Calculated properties

1. trigonal SrNiCu in P-3m1: PBEsol volume 22 Å³ per atom
2. monoclinic PuTcF7 in P2_1: r²SCAN+U energy above hull 0.0 meV/atom, density 5.57 g/cm³